rhombohedral HfZnO$_{3}$ in R3c / hybrid DFT (HSE06) / theoretical band gap: 5.36 eV
tetragonal GaIn$_{2}$Ni$_{9}$ in P4/mmm / DFT (r2SCAN) / elastic constant (C11): 243 GPa / elastic constant (C12): 149 GPa / elastic constant (C13): 152 GPa / elastic constant (C33): 239 GPa / elastic constant (C44): 115 GPa / elastic constant (C66): 115 GPa
Sn2WO5 in P21/c / r2SCAN+rVV10 shifted to the HSE06 gap / refractive index at long wavelengths: 2.32 / electronic permittivity: 5.39 / refractive index at 589 nm: 2.49 / birefringence at long wavelengths: 0.188 / birefringence at 589 nm: 0.288 / Abbe number: 9.1
Ba<sub>2</sub>Eu(AsO<sub>4</sub>)<sub>2</sub> in R-3m, No. 166 / DFT (r2SCAN) / mean Bader basin volume (Ba): 22.1 Å³ / mean Bader basin volume (Eu): 19.4 Å³ / mean Bader basin volume (As): 7.6 Å³ / mean Bader basin volume (O): 15.0 Å³
rhombohedral ScKS$_{2}$ in R$\bar{3}$m / DFT (r2SCAN) / rms displacement along one axis at 298 K (K): 0.116 Å / rms displacement along one axis at 298 K (Sc): 0.087 Å / rms displacement along one axis at 298 K (S): 0.087 Å
tetragonal Al$_{7}$AuCa$_{2}$ in P4mm / DFT (r2SCAN) / states at the Fermi level per eV per atom of its element (Ca 3d): 0.24 / states at the Fermi level per eV per atom of its element (Au 5d): 0.049 / states at the Fermi level per eV per atom of its element (Al 3p): 0.20
orthorhombic TlNa in Cmcm / r2SCAN+rVV10 / formation energy: -0.11 eV per atom [experimental value: TlNa (Fd-3m): formation enthalpy = -33.08 kJ/mol (298 K)]
monoclinic NpAg$_{3}$I$_{2}$Br$_{6}$ in C2/m / hybrid DFT (HSE06) / theoretical band gap: 0.00 eV